DFT results

1. GaInS2 [I222]: DFT (PBE) volume of the conventional unit cell 384.0 Å³, number of formula units Z 4
2. CrHg7In32Se24 [P1]: r²SCAN+rVV10 conventional cell volume (64 atoms) 1796 Å³, volume per atom 28.07 Å³
3. LiSc3Zn4 [Im-3m]: r2SCAN meta-GGA unit cell volume (16 atoms) 285.6 Å³
4. PtAu2Al [I-4m2]: DFT (PBEsol) unit cell volume (8 atoms) 125.6 Å³
5. S8Sn2Zr3 [C2/m]: r²SCAN+rVV10 conventional cell volume 633.9 Å³, number of formula units Z 2
6. β-tin tungstate: r²SCAN+U+rVV10 unit cell volume 378.7 Å³, number of formula units Z 4
7. Ca3OSn [P63/mmc]: r2SCAN meta-GGA unit cell volume (Z = 4) 454.0 Å³
8. CoGe2PdSi2 [R-3m]: r2SCAN meta-GGA unit cell volume (hexagonal axes) 272.9 Å³, number of formula units Z 3
9. Cd4MgS3Se2 [R3m]: DFT (PBEsol) unit-cell volume (hexagonal axes, 30 atoms) 767.6 Å³, volume per atom 25.59 Å³
10. MoW3Sb6 [Cm]: SOGGA unit cell volume 410.4 Å³, number of formula units Z 2
11. AlFeRh2 [Fm-3m]: r2SCAN meta-GGA unit cell volume (16 atoms) 213.1 Å³
12. Cl2Li5N [R-3m]: PBEsol+D3(BJ) unit-cell volume (hexagonal axes, 24 atoms) 300.7 Å³
13. Hf3P5Ti [Cm]: PET-MAD-S 1.6 (machine-learned potential) conventional cell volume (18 atoms) 334.5 Å³
14. KO3RbSn2 [R-3m]: DFT-LDA conventional cell volume (hexagonal axes) 436.0 Å³, number of formula units Z 3
15. CsGd2CuTe4 [C2/m]: r2SCAN meta-GGA volume of the unit cell 3381 Å³, number of formula units Z 12
16. Ga2SeTe [P2/m]: SCAN+rVV10 volume of the conventional unit cell 220.1 Å³, number of formula units Z 2
17. CaGa2Ni [Cmcm]: r2SCAN meta-GGA unit-cell volume (16 atoms) 287.5 Å³
18. BiCaCs [Cmcm]: r²SCAN+rVV10 unit cell volume 519.2 Å³, number of atoms in the cell 12
19. CGe5Si6 [P3m1]: PET-MAD-S 1.6 (machine-learned potential) unit cell volume 233.3 Å³, number of atoms in the cell 12, volume per atom 19.44 Å³
20. Fe3Pd4Si [I4/mmm]: HISS (remark: not the ground state) cell volume V 230.1 Å³, number of atoms in the cell 16
21. Hg2Pb5S6Se [Imm2]: PET-OMat-S (machine-learned potential) unit cell volume 953.7 Å³, number of formula units Z 2
22. Ca7CdNb16O32 [Cm]: r²SCANh unit cell volume (112 atoms) 1396 Å³, volume per atom 12.46 Å³
23. Bi3Cu4Ge2Hf4SbSi2 [Fmm2]: PET-OMat-S (machine-learned potential) unit cell volume 1238 Å³, number of formula units Z 4
24. Ru (ruthenium) [Fm-3m]: r2SCAN meta-GGA conventional cell volume 54.42 Å³, number of atoms in the cell 4
25. cubic ZrO2 [Fm-3m]: HSE06 hybrid DFT unit-cell volume 130.3 Å³, number of formula units Z 4
26. Fe2PtPd9 [P4/mmm]: DFT (PBEsol) conventional cell volume 170.4 Å³, number of atoms in the cell 12, volume per atom 14.20 Å³
27. CsLi4RbSb2 [Pmm2]: DFT (PBEsol) volume of the unit cell 239.0 Å³, number of formula units Z 1
28. rock-salt zirconium nitride: RPBE cell volume V 98.58 Å³, number of atoms in the cell 8
29. cubic perovskite AlBiO3: DFT-LDA volume of the unit cell (5 atoms) 51.68 Å³, volume per atom 10.34 Å³
30. CoCuW6 [Pm-3]: DFT (PBEsol) unit cell volume (8 atoms) 116.7 Å³, volume per atom 14.58 Å³
31. L11 CuNi: DFT (PBEsol) cell volume V (hexagonal axes) 64.50 Å³, number of atoms in the cell 6
32. Ca2H2Se [P-3m1]: optB88-vdW cell volume (5 atoms) 93.19 Å³